First-principles data

We ran rev-vdW-DF2 on NaSbS2 (Pc) and found that its volume of the conventional unit cell (Z = 2) is 194.5 Å³. When LiMgSc8Ag2Zn4 (P2/m) is calculated with DFT-PBEsol, the volume of the conventional unit cell (Z = 1) is 305.0 Å³. When GaAlIn2As4 (No. 156) is calculated with DFT-PBEsol, the volume of the conventional unit cell (8 atoms) is 203.7 Å³. We ran Stillinger-Weber (force field) on HgCd2SeS2 (No. 44) and found that its volume of the conventional unit cell is 310.6 Å³ and its number of atoms in the cell is 12. When In2Cu4AgNi5 (No. 8) is calculated with DFT-r2SCAN, the volume of the conventional unit cell is 308.7 Å³ and the number of atoms in the cell is 24. When LaMgIrGe2 (I-4m2) is calculated with DFT-r2SCAN, the volume of the conventional unit cell is 196.7 Å³, the number of atoms in the cell is 10 and the volume per atom is 19.67 Å³. When InAg2 (No. 15) is calculated with DFT-PBEsol, the volume of the conventional unit cell (12 atoms) is 219.2 Å³ and the volume per atom is 18.27 Å³. When ZnHg3Se2Te2 (No. 160) is calculated with DFT-PBEsol, the volume of the conventional unit cell (hexagonal axes, 24 atoms) is 722.5 Å³. When Cu3BeS4 (No. 215) is calculated with SevenNet-0 (machine-learned potential), the volume of the conventional unit cell is 135.7 Å³ and the number of atoms in the cell is 8. We ran DFT-r2SCAN on Rh2LaB2 (No. 139) and found that its volume of the conventional unit cell is 153.5 Å³, its number of atoms in the cell is 10 and its volume per atom is 15.35 Å³. When NiCu2SiS3Te (No. 8) is calculated with DFT-PBEsol, the volume of the conventional unit cell is 291.8 Å³, the number of atoms in the cell is 16 and the volume per atom is 18.24 Å³. When Xe (Im-3m) is calculated with DFT (LDA), the volume of the conventional unit cell (2 atoms) is 102.6 Å³. We ran PBE+U on V3RbF10 (No. 51) and found that its volume of the conventional unit cell is 384.2 Å³ and its number of atoms in the cell is 28. When LiBO (Imma) is calculated with DFT-PBE, the volume of the conventional unit cell is 91.20 Å³ and the number of atoms in the cell is 12. We ran DFT-r2SCAN on WNb (No. 65) and found that its volume of the conventional unit cell is 67.00 Å³ and its number of formula units Z is 2. When Ti2Zr3Si3 (No. 63) is calculated with PET-OMat-S (machine-learned potential), the volume of the conventional unit cell (Z = 4) is 575.3 Å³ and the volume per atom is 17.98 Å³.